When TiFeIrSn (space group F$\bar{4}$3m, No. 216) is calculated with r²SCAN, the N(E$_F$) including spin-orbit coupling is 0.35 per eV per atom.

We ran r²SCAN on VIrPt$_2$ (space group Ama2, No. 40) and found that its N(E$_F$) including spin-orbit coupling is 0.89 per eV per atom and its cohesion energy calculated with SO coupling is 5.79 eV/atom.